Task: estimate the r²SCAN result for LuTi2Se4 (C2/m, no. 12).
Answer: E_form -1.6 eV per atom